{"formula": "RbCdCl₃", "sg": "Pnma", "case": "Ag replacing Cd", "xc": "r2SCAN+rVV10 with HSE06 band edges", "no-phonon line energy for electron trapping by the defect in charge state 0 [eV]": 2.99, "relaxation energy E_rel (electron capture, initial charge 0) [eV]": 1.03, "average vibrational quantum for electron capture by a centre of charge 0 [meV]": 26, "lower-bound Huang-Rhys factor for capture of an electron by the defect with charge 0": 40.2, "classical energy barrier to non-radiative electron capture by the defect in charge state 0 [eV]": 0.94, "PL peak position for radiative electron capture by the 0 charge state [eV]": 1.97}
{"formula": "(Ta₂O₅)₀.₅₈₇(TiO₂)₀.₄₁₃ glass", "xc": "r2SCAN+rVV10", "remark": "a learned potential made the glass; this method failed its lab check; its conductivities tend to be low", "κAF(600 K) [W/(m·K)]": 0.901}
{"formula": "rocksaline MgWN₂", "xc": "PET-OMat-S (machine-learned potential)", "arithmetic mean of the Voigt and Reuss shear moduli [GPa]": 192.1, "aggregate Young's modulus Y (VRH) [GPa]": 461.8, "C11 [GPa]": 592.5, "C12 [GPa]": 178.1, "C13 [GPa]": 77.90, "C33 [GPa]": 497.5}
{"formula": "Cs₂KCl₃", "sg": "P3̄m1", "xc": "r2SCAN+rVV10", "E_form [eV per atom]": -2.29}
{"formula": "TlSn2VBr8", "sg": "P-1", "xc": "HSE06 hybrid DFT", "calculated band gap [eV]": 2.03}
{"formula": "RaS2", "sg": "C2/c", "xc": "HSE12s", "remark": "doubtful", "average electron effective mass [m₀]": 0.43}
{"formula": "ScPdGe", "sg": "P6̄2m", "xc": "r2SCAN meta-GGA", "mean force-constant self-term for Sc [N/m]": 106, "mean force-constant self-term for Pd [N/m]": 100, "mean force-constant self-term for Ge [N/m]": 147}
{"formula": "β-GeS2", "sg": "P21/c", "case": "holes", "xc": "HSE06 hybrid DFT", "thermopower at 600 K for a doping level of 1e+18 cm⁻³ [μV K⁻¹]": 698, "thermopower at 600 K for a doping level of 1e+19 cm⁻³ [μV K⁻¹]": 500, "thermopower at 600 K for a doping level of 1e+20 cm⁻³ [μV K⁻¹]": 303}
{"formula": "Sr₃RhZn", "sg": "Pmmn", "xc": "r2SCAN meta-GGA", "hyperbolic window width [eV]": 0.00, "average interband contribution to Im(ε) in the 800–2500 nm range": 21}
{"formula": "Sc₃Hf₂TaN₆", "sg": "C2/m", "xc": "r2SCAN meta-GGA", "reflectance at a wavelength of 450 nm [%]": 14, "reflectance at a wavelength of 550 nm [%]": 79, "reflectance at a wavelength of 633 nm [%]": 85, "reflectance at a wavelength of 650 nm [%]": 86}
{"formula": "ordered In₀.₅Ga₀.₅F₃", "sg": "P3̄1c", "xc": "r2SCAN meta-GGA", "rigidity modulus [GPa]": 35.0, "elastic modulus [GPa]": 83.5, "Poisson ratio": 0.19, "calculated density [g cm⁻³]": 4.92, "incompressibility K [GPa]": 42.8, "Ranganathan–Ostoja-Starzewski anisotropy index": 1.3}
{"formula": "LiYCu2P2", "sg": "P-3m1", "case": "electrons", "xc": "r2SCAN+SOC", "remark": "The undoped crystal's own electrons and holes change the coefficient by 10 μV/K or more up to 10²⁰ per cm³ at 300 K, up to 10²¹ at 600 K and up to 10²¹ at 900 K, and the second set's often at heavier doping and lower temperature too. Those values hang on the overlap, and on giving electrons and holes the same relaxation time. r2SCAN can close a real gap. HSE06 gives these bands no gap", "thermopower at 900 K for a doping level of 1e+18 cm⁻³ [μV K⁻¹]": -13, "thermopower at 900 K for a doping level of 1e+19 cm⁻³ [μV K⁻¹]": -13, "thermopower at 900 K for a doping level of 1e+20 cm⁻³ [μV K⁻¹]": -17, "thermopower at 900 K for a doping level of 1e+21 cm⁻³ [μV K⁻¹]": -35}